DFT results

DFT-LDA run on tetragonal ScRu2P2 (space group No. 139) finished: density of states within about 0.2 eV of the Fermi level = 0.403 states/eV per atom
r2SCAN+rVV10 run on a-Al0.82La0.18O1.5 (remark: a learned potential made the glass; this method failed its lab check; its conductivities tend to be low) finished: Allen-Feldman thermal conductivity (600 K) = 1.37 W/(m K)
r2SCAN meta-GGA run on orthorhombic Ba2SnS3F2 (space group No. 62) finished: field gradient Vzz (F) = 0.167 ×10²¹ V/m², field gradient's asymmetry (F) = 0.96
r2SCAN meta-GGA run on rhombohedral Ca3Al2(SeO3)6 (space group No. 167) finished: electron density of states mass = 1.7 m_e, effective density of conduction states at 300 K = 5.7e+19 per cm³, distance to the next conduction band = 0.00 eV, hole mass = 13 m_e, hole density of states mass = 12 m_e, effective density of valence states at 300 K = 1.1e+21 per cm³
r2SCAN shifted to the HSE06 gap run on tetragonal KAg2PS4 (space group No. 121) finished: calculated onset above band gap = 1.16 eV, onset of direct absorption at 10 per μm = 3.81 eV, direct absorption at 589 nm = 0.00 per μm, efficiency of an ideal solar cell 0.5 μm thick by direct absorption = 1.3 %
r2SCAN+rVV10 run on monoclinic PbBiBr5 (space group No. 11) finished: electrons per atom (filled shells, Pb 6s) = 2.0, band centre from the valence band top (filled shells, Pb 6s) = -6.17 eV, electrons per atom (filled shells, Pb 6p) = 1.4, electrons per atom (filled shells, Bi 6s) = 2.0, band centre from the valence band top (filled shells, Bi 6s) = -9.57 eV, electrons per atom (filled shells, Bi 6p) = 2.0
MACE-MPA-0 (machine-learned potential) run on Al (space group P6/mmm) finished: lowest optical phonon at the zone centre (negative if imaginary) = -66.59 cm⁻¹
r2SCAN meta-GGA run on Sr3SiO5 (space group P4/ncc), neutral O vacancy, site 16g at 0.09 0.65 0.41, O-rich finished: unrelaxed formation energy = 6.45 eV, change of net moment = 0.0 μB